DFT results

PtZrSi₂ [R3̄m, #166] by HSEsol -> minimum optical phonon frequency ω_min at the Γ point (imaginary modes negative) 137.1 cm-1
MgAl8 [I4/mmm] by PET-OMat-S (machine-learned potential) -> minimum optical phonon frequency ω_min at the Γ point (imaginary modes negative) 137.2 cm-1
wurtzite GaN by LDA -> minimum optical phonon frequency ω_min at the Γ point (imaginary modes negative) 137.5 cm-1
Ca4MgSe5 [R-3m] by r²SCAN -> minimum optical phonon frequency ω_min at the Γ point (imaginary modes negative) 58.79 cm-1, average lattice thermal conductivity at 300 K 5.751 W/(m K), lattice thermal conductivity perpendicular to the c axis at 300 K 5.423 W/(m K), lattice thermal conductivity parallel to c (300 K) 6.407 W/(m K), average κ_L at 300 K (isotopically pure) 6.050 W/(m K)